| compound | space group | method | result |
|---|---|---|---|
| K2TeCl4Br2 | I4/mmm | HSE06 | cell volume (Z = 2) 577.5 Å³ |
| Sm₂Mg₃Tl | R3̄m | r²SCAN | cell volume (hexagonal axes, 18 atoms) 465.7 Å³ |